Computed values

At the r2SCAN level, Li3MnAg4Sn4 [P-43m] shows a total spin moment of 3.94 μB/formula unit.
At the r2SCAN+rVV10 level, Y2MgTe4 [P2/m] shows a total spin moment of 0.00 μB/formula unit.
At the r2SCAN+U+rVV10 level, Mn2FeCl6 [Pnnm, no. 58] shows a total spin moment of 0.00 μB/formula unit.
According to HSE06, MnFeGa2F10 [C2/m, no. 12] (remark: another spin order may be lower) has a total spin moment of 9.00 μB/formula unit.
At the HSEsol level, Cd2ZnSe2S [Cmc21, no. 36] shows a total spin moment of 0.00 μB/formula unit.
According to r2SCAN, CsCl-type LuIr has a total spin moment of 0.00 μB/formula unit.
At the r2SCAN level, Sr2RhCd [P21/m, no. 11] shows a total spin moment of 0.00 μB/formula unit.
At the MS-PBEl level, Fe2Co3Ge [P-3m1, no. 164] shows a total spin moment of 10.76 μB/formula unit.
At the r2SCAN+U level, Cu2Co7O9 [C2/m] shows a total spin moment of 0.00 μB/formula unit.
At the r2SCAN+rVV10 level, Sc2SnO4 [P21/c] shows a total spin moment of 0.00 μB/formula unit.
At the PBEsol level, NiFe3O6 [Cmmm, no. 65] (remark: another spin order may be lower) shows a total spin moment of 2.15 μB/formula unit.
At the r2SCAN level, Fe2Pt3Si [C2/m, no. 12] (remark: the magnetic order is undecided) shows a total spin moment of 6.77 μB/formula unit.